Cu$_4$NiS$_4$ (I$\bar{4}$2m) | r2SCAN | C11: 116 GPa | C12: 68.6 GPa | C13: 72.3 GPa | C33: 117 GPa | C44: 37.1 GPa | C66: 38.9 GPa
LiScSeS (R3m) | r2SCAN shifted to the HSE06 gap | n$_{⊥c}$ (λ = 589 nm): 2.80 | refractive index n in the crystallographic c direction at λ = 589 nm: 2.55
Rb$_2$LiInP$_2$ (Ibam) | r2SCAN+rVV10 | d$_{NN}$(In–P): 2.62 Å | d$_{NN}$(Li–P): 2.72 Å | d$_{NN}$(Rb–P): 3.41 Å
KLiZnO$_2$ (C2/m) | r2SCAN | E_above_hull: 0.0 meV per atom | cohesive energy (E$_{coh}$): 3.63 eV atom⁻¹ | crystal density: 3.75 g/cm³
Y$_4$ScMg (P4/mmm) | r2SCAN | Curie temperature (Tc): 413 K | magnon energy bandwidth: 458 meV
La$_2$Rh$_2$Sn (Immm) | r2SCAN | avg. Bader charge (La): 1.38 e | avg. Bader charge (Rh): -1.15 e | avg. Bader charge (Sn): -0.47 e
W$_2$AlB (P6$_3$/mmc) | r2SCAN | imaginary dielectric function ε$_2$ (interband only) at 0.5 eV: 30 | imaginary dielectric function ε$_2$ (interband only) at 0.75 eV: 27 | imaginary dielectric function ε$_2$ (interband only) at 1 eV: 15 | imaginary dielectric function ε$_2$ (interband only) at 1.25 eV: 10 | imaginary dielectric function ε$_2$ (interband only) at 1.5 eV: 10 | imaginary dielectric function ε$_2$ (interband only) at 2 eV: 14
CTe$_2$ (carbon ditelluride) (Cmce), at 3 GPa | HSE06+D3(BJ) | density of electronic states g(E) within roughly 0.2 eV on either side of the Fermi level: 0.174 states/eV per atom
spinel magnesium orthogermanate, F on the O site (F$_{\mathrm{O}}$) | r2SCAN with HSE06 band edges | ZPL for capture of a valence-band hole (initial charge state 0): 4.00 eV | reorganization energy for hole capture by the q = 0 defect: 1.74 eV | mean phonon energy E$_{ph}$ for capture of a hole by the 0 charge state: 62 meV | Huang–Rhys factor (lower bound) for hole capture in the 0 charge state: 27.9 | classical nonradiative hole-trapping barrier (defect charge 0 before capture): 0.74 eV | photoluminescence peak energy for radiative recombination of a valence-band hole with the defect in charge state 0: 2.27 eV
Y$_3$Ni$_3$Cu (Cmcm) | r2SCAN | imaginary dielectric function ε$_2$ (interband only) at 3 eV: 13 | imaginary dielectric function ε$_2$ (interband only) at 5 eV: 5.2
Ba$_2$CuWO$_6$ (I4/mmm) | r2SCAN | Ba RMS displacement per axis at 0 K: 0.036 Å | Cu RMS displacement per axis at 0 K: 0.040 Å | W RMS displacement per axis at 0 K: 0.027 Å | O RMS displacement per axis at 0 K: 0.059 Å
BiGaF$_6$ (R$\bar{3}$) | r2SCAN | C15: -13.8 GPa